compound & symmetry & method & remark & result \\
\hline
orthorhombic Cd$_2$HgSe$_3$ & Imm2 & Stillinger-Weber (force field) & - & unit-cell volume 334.0 Å³; number of formula units Z 2; volume per atom 27.84 Å³ \\
Li3BaSrNbN4 & Cc & HSE & - & volume of the conventional unit cell 597.6 Å³; number of atoms in the cell 40; volume per atom 14.94 Å³ \\
CsLi2TlCl4 & P-4m2 & r2SCAN+rVV10 & - & cell volume V (Z = 1) 203.0 Å³ \\
orthorhombic Cs$_4$Ge(P$_2$Se$_6$)$_2$ & Pca2$_1$ & GGA-PBE & it relaxed far from the starting structure & unit cell volume 3054 Å³; number of atoms in the cell 84 \\
cubic W$_{15}$Mo$_{16}$Pd & F-43m & r²SCAN & - & volume of the conventional unit cell 2015 Å³; number of atoms in the cell 128 \\
triclinic Cu$_{11}$Hg$_6$CdSn$_5$BTe$_{24}$ & P1 & HSEsol & - & conventional cell volume (Z = 1) 1385 Å³; volume per atom 28.86 Å³ \\
tetragonal TiVNi & I4mm & vdW-DF3-opt2 & - & unit cell volume 79.22 Å³; number of formula units Z 2; volume per atom 13.20 Å³ \\
trigonal BaLa$_2$Cr$_2$TiO$_9$ & P-3m1 & r2SCAN+U & - & cell volume V 180.3 Å³; number of formula units Z 1; volume per atom 12.02 Å³ \\
wurtzite CdO & P6$_3$mc & HSE & - & volume of the conventional unit cell (Z = 2) 65.24 Å³ \\
Tl2IrI2Br4 & C2/m & r2SCAN+rVV10 & - & unit-cell volume (18 atoms) 562.3 Å³ \\
tetragonal HfTiSnSiO$_8$ & I-4m2 & SevenNet-0 (machine-learned potential) & - & cell volume 279.3 Å³; number of formula units Z 2; volume per atom 11.64 Å³ \\
ZrMg2Ga & I4/mmm & GGA-PBEsol & - & volume of the unit cell (Z = 2) 160.2 Å³ \\
Ta2MoO8 & Cm & r²SCAN & - & cell volume 304.5 Å³; number of formula units Z 2 \\
tetragonal Al$_3$Au$_2$Zn & P4/mmm & PET-OMAD-S (machine-learned potential) & - & volume of the unit cell 96.29 Å³; number of formula units Z 1 \\
rhombohedral CoPtF$_6$ & R-3 & GGA-PBE & - & unit cell volume (hexagonal axes, 24 atoms) 316.8 Å³ \\
MoReS4 & Cm & PBE+D3(BJ) & - & cell volume V (12 atoms) 204.7 Å³; volume per atom 17.06 Å³ \\
brookite TiO$_2$ & - & GFN1-xTB (tight binding) & - & volume of the unit cell (24 atoms) 230.5 Å³ \\
BaAu2Be2 & I4/mmm & GGA-PBE & - & volume of the unit cell (10 atoms) 208.8 Å³ \\
PbSi4C5 & I-4 & GFN1-xTB (tight binding) & - & cell volume V 243.0 Å³; number of atoms in the cell 20 \\
tetragonal HfZr$_2$Zn$_3$ & P4/mmm & r2SCAN+rVV10 & - & unit cell volume 107.5 Å³; number of formula units Z 1 \\
tetragonal Na$_2$SO$_4$ & I-42m & PET-OMat-S (machine-learned potential) & - & volume of the unit cell 231.4 Å³; number of formula units Z 2; volume per atom 16.53 Å³ \\
orthorhombic ScPd$_2$Sn$_2$ & Pmmn & r2SCAN+rVV10 & - & unit-cell volume 200.2 Å³; number of atoms in the cell 10 \\
SnTaO4 & C2/c & r2SCAN+rVV10 & - & cell volume V (48 atoms) 606.7 Å³ \\
MgZnTe2 & P3m1 & RPBE & - & volume of the unit cell 132.4 Å³; number of formula units Z 1; volume per atom 33.10 Å³ \\